vdW-DF-cx gives B2Mn2Rh (space group Cmmm, No. 65) (+1.5% shear strain between [010] and [001]) an electronic DOS in a window of about ±0.2 eV centered on the Fermi energy of 0.684 states/eV per atom, a spin polarization ratio near the Fermi energy of -11.78 % and a highest spin moment of any atom of 2.551 μB.
r2SCAN+rVV10 gives AlBN2 (space group P21/m, No. 11) an electronic DOS in a window of about ±0.2 eV centered on the Fermi energy of 0.165 states/eV per atom.
r2SCAN gives ordered NiGa0.5Al0.5 (space group P4/mmm, No. 123) an electronic DOS in a window of about ±0.2 eV centered on the Fermi energy of 0.390 states/eV per atom, an average Fermi velocity of 7.233 10⁵ m/s, a Hill-averaged shear modulus GH of 66.95 GPa, a Hill-averaged Young's modulus of 178.4 GPa, an elastic stiffness coefficient c11 of 217.4 GPa and an elastic stiffness coefficient c12 of 157.9 GPa.
r2SCAN predicts that Cu6NiZn (space group P4/mmm, No. 123) (-0.75% biaxial strain in the (001) plane) has an electronic DOS in a window of about ±0.2 eV centered on the Fermi energy of 0.346 states/eV per atom, a strain energy per atom of 0.604 meV per atom and an average in-plane stress (tensile positive) of -1.012 GPa.